formula  space group  method  result
hexagonal WCo7  P-6m2  r²SCAN  tungsten phonon band centre 132 cm^-1; cobalt phonon band centre 204 cm^-1
orthorhombic AgNiAuO4  Imma  r2SCAN+U  average phonon frequency ⟨ω⟩ 305 cm^-1; Debye temperature from the first moment of the phonon density of states 586 K; largest frequency gap in the phonon band structure 0 cm^-1; ZPE 56.8 meV per atom; heat capacity per unit mass at constant volume and 298 K 0.332 J/g·K
tetragonal Ag2HgGeS4  I-42m  r²SCAN  silver phonon band centre 67 cm^-1; mercury phonon band centre 52 cm^-1; germanium phonon band centre 201 cm^-1; sulfur phonon band centre 247 cm^-1
orthorhombic Sr3CaO4  Cmmm  r²SCAN  strontium phonon band centre 151 cm^-1; calcium phonon band centre 202 cm^-1; oxygen phonon band centre 308 cm^-1